Computed values

Within r2SCAN+U, Mn8O30Sr13 [P-1, triclinic] is found to have a unit-cell volume (Z = 1) of 688.0 Å³.
Within r²SCAN, InIr2Ti6 [C2/m, monoclinic] is found to have a unit-cell volume of 293.0 Å³ and a number of atoms in the cell of 18.
Within AM05, GeHgRb2Se4 [I-42m, tetragonal] is found to have a unit-cell volume of 487.9 Å³ and a number of formula units Z of 2.
HfSi5N8 [I-4] was studied in GFN1-xTB (tight binding), where its unit-cell volume equals 309.0 Å³ and its number of formula units Z equals 2.